compound	symmetry	method	result
rhombohedral LaAlO3	-	r²SCANh	unit cell volume (hexagonal axes, 30 atoms) 325.2 Å³
CdZn3S2Te2	R3m	r²SCAN	cell volume V (hexagonal axes, 24 atoms) 607.7 Å³
In2S2Se	R-3m, No. 166	r²SCAN+D3(BJ)	unit cell volume (hexagonal axes, Z = 3) 349.9 Å³
LuGaNb2O8	Cm, No. 8	MACE-MPA-0 (machine-learned potential)	conventional cell volume 339.5 Å³; number of formula units Z 2
ScTaO4	Cmmm, No. 65	r²SCAN	cell volume V (Z = 2) 142.4 Å³; volume per atom 11.87 Å³
β-Nb2N	P-31m, No. 162	GGA-PBEsol	cell volume V 118.8 Å³; number of atoms in the cell 9
Mg2BO3F	R-3c, No. 167	PET-OMat-S (machine-learned potential)	unit cell volume (hexagonal axes, 42 atoms) 684.3 Å³; volume per atom 16.29 Å³
K2FeGeTe4	I-42m, No. 121	PBE0-1/3	unit cell volume (Z = 2) 528.6 Å³